Simulation summary

LiSr2AuP2 (space group P-6m2)
functional: HSE06 hybrid DFT
calculated bandgap energy: 0.00 eV